{"compound": "BaGeP2", "space_group": "I-42d", "system": "calculated at 300 K", "method": "r2SCAN+rVV10", "lattice thermal conductivity (κl) along [100] [W/mK]": 1.9, "κ_lat (b axis) [W/mK]": 1.9, "c-axis lattice thermal conductivity [W/mK]": 1.2}